First-principles data

Compound & Method & Remark & Computed energy gap including localized tail states [eV] \\
\hline
melt-quenched amorphous O$_{0.6}$Zn$_{0.2}$Sn$_{0.2}$ & hybrid DFT (HSE06) & a learned potential made the glass & 2.50 \\